Computed values

compound & space group & method & remark & largest atomic moment [μB] & magnetisation [T] & size of the spin polarisation at Fermi level [%] & lead of parallel spins over the best other order [meV per magnetic atom] \\
\hline
MoTiCrAuO$_{6}$ & Pmn2$_{1}$, No. 31 & r²SCAN+U & the magnetic order is undecided & 2.33 & 0.35 & 3 & 0.0 \\